Computed values

r2SCAN+U gives Na2Ni3(PO4)2(OH)2 in C2/m, no. 12 an electron effective mass along [010] of 27 m0.
HSE06+D3 predicts that a 2D sheet of B7N4P3 in Cm, no. 8 (1-layer-thick film) has a cleavage energy Ecl of 0.26 J/m2.
DFT (r2SCAN) predicts that ScP3O9 in Cc, no. 9 (remark: signs depend on the cell's orientation) has a lattice-mediated part of the Pockels coefficient r42 of 0.54 pm/V, a lattice-mediated part of the Pockels coefficient r23 of 0.39 pm/V, a lattice-mediated part of the Pockels coefficient r11 of 0.29 pm/V, a lattice-mediated part of the Pockels coefficient r13 of -0.28 pm/V, a lattice-mediated part of the Pockels coefficient r33 of -0.15 pm/V and a lattice-mediated part of the Pockels coefficient r21 of 0.27 pm/V.
DFT (r2SCAN) gives ScHfZr2 in R3m a Re(ε) at 633 nm of -3.2 and an imaginary part of the dielectric function at 633 nm of 20.